| crystal | space group | method | result |
|---|---|---|---|
| (001)-oriented K4Sc14S21 surface | C2/m | DFT-r2SCAN | surface energy per unit area 0.4 J m⁻² |
| Hf6ZnC4 | Cmcm | DFT-r2SCAN | plasma frequency 3.00 eV; root-mean-square Fermi velocity 4.24 ×10⁵ m/s; λ × ρ_0 24.5 ×10⁻¹⁶ Ω m²; lowest free-carrier plasma energy 2.04 eV; largest principal plasma frequency 3.86 eV; resistivity scaling figure of merit ρλ for the best axis 15.2 ×10⁻¹⁶ Ω m² |